First-principles data

Boltzmann equation in r2SCAN gives In3Y3Ca2Te8 (space group No. 166) (temperature: 300) a κl,avg (300 K, phonon BTE, r2SCAN) of 1.41 W m-1 K-1, a lattice thermal conductivity along the least conductive direction at 300 K (BTE, r2SCAN) of 1.40 W m-1 K-1, a lattice thermal conductivity anisotropy ratio κ_max/κ_min at 300 K (BTE, r2SCAN) of 1.01, a mean relative phonon linewidth at 300 K (r2SCAN) of 2.5 % and a relative coherence contribution to the lattice thermal conductivity at 300 K (BTE, r2SCAN) of 13.87 %.